Calculated properties

1. tetragonal Ni5Mn in P4/mmm: r2SCAN+SOC magnetic anisotropy constant -0.58 MJ/m³, magnetic anisotropy energy -0.059 meV per magnetic atom
2. monoclinic WK2Cl2F4 in C2/m: r2SCAN+U magnetic moment 0.00 μB per atom
3. NiRe2O8 in C2/m: HSE06 calculated layer band gap 4.69 eV
4. tetragonal Al4Ga5Zn in I4: r²SCAN states at the Fermi level 0.37 per eV per atom
5. tetragonal CoZnMg30O32 in P4/mmm: r2SCAN+U volume 9.3 Å³ per atom
6. hexagonal C3S in P63mc, n-type carriers: HSE06+SOC Seebeck coefficient at 900 K (doping 1e+18 per cm³) -545 μV/K, Seebeck coefficient at 900 K (doping 1e+19 per cm³) -348 μV/K, Seebeck coefficient at 900 K (doping 1e+20 per cm³) -165 μV/K
7. tetragonal Zn2Ir4FeZr in P4/mmm: r²SCAN unscreened plasma energy of free electrons 3.61 eV, least unscreened plasma energy over polarisations 3.49 eV, lowest plasmon 14.50 eV, sunlight absorbed by an opaque piece 45 %, daylight through a 10 nm film 16 %, width of hyperbolic range 0.00 eV
8. hexagonal CuSm3SiS7 in P63, at 300 K: r²SCAN lattice thermal conductivity (a) 2.2 W/(m K), lattice thermal conductivity (b) 2.2 W/(m K), lattice thermal conductivity (c) 3.0 W/(m K)
9. CuTa2O6 in Pbcn: r²SCAN largest atomic moment 0.70 μB, magnetisation 0.00 T, lead of parallel spins over the best other order -7 meV per magnetic atom
10. hexagonal Ga2CrTa6 in P-62m: r²SCAN interband ε2 (3 eV) 16, interband ε2 (5 eV) 13
11. triclinic aluminum(III) oxide in P1: r²SCAN electron density of states mass 0.47 m_e, effective density of conduction states at 300 K 8e+18 per cm³, distance to the next conduction band 1.72 eV, hole mass 7.0 m_e, hole density of states mass 10 m_e, effective density of valence states at 300 K 8.4e+20 per cm³
12. Rh (111) (Fm-3m)/Mg2Si (111) (Fm-3m): r2SCAN+rVV10 with HSE06 band edges (remark: this method failed a lab check: a barrier's change between two metals on one substrate) electron barrier 0.08 eV, hole barrier 0.45 eV